Simulation summary

| formula | symmetry | functional | result |
|---|---|---|---|
| CeFeGe2 | Cmcm | DFT-r2SCAN | volume of the unit cell 290.6 Å³; number of atoms in the cell 16; volume per atom 18.17 Å³ |
| type-I clathrate Ba4Au3Ge20 | - | rev-vdW-DF2 | volume of the unit cell (Z = 2) 1290 Å³ |
| InBiS2 | C2/m | DFT-r2SCAN | volume of the unit cell 415.3 Å³; number of atoms in the cell 16; volume per atom 25.96 Å³ |
| Hf2InC MAX phase | P63/mmc | revPBE | volume of the unit cell 144.9 Å³; number of atoms in the cell 8 |
| K2CuBr4 | P4/mmm | r²SCAN+U+rVV10 | volume of the unit cell 229.2 Å³; number of formula units Z 1 |
| ZrPd2In | Fm-3m | DFT-PBEsol | volume of the unit cell (Z = 4) 279.0 Å³; volume per atom 17.44 Å³ |
| PrGdV2O8 | I-4m2 | DFT-r2SCAN | volume of the unit cell 343.2 Å³; number of formula units Z 2 |
| SnSi4 | C2/m | GFN1-xTB (tight binding) | volume of the unit cell 472.1 Å³; number of formula units Z 4 |
| PbTl2Se2O8 | R-3m | SevenNet-0 (machine-learned potential) | volume of the unit cell (hexagonal axes, Z = 3) 709.8 Å³; volume per atom 18.20 Å³ |
| ordered Nb3Mn3ZnGe0.5Si1.5 | P-6 | DFT-r2SCAN | volume of the unit cell 271.4 Å³; number of atoms in the cell 18; volume per atom 15.08 Å³ |
| Ga3N2P | P3m1 | DFT-PBEsol | volume of the unit cell (Z = 1) 84.06 Å³ |
| MnAl3Sb3Se | R3m | DFT-HSE06 | volume of the unit cell (hexagonal axes) 1374 Å³; number of atoms in the cell 48 |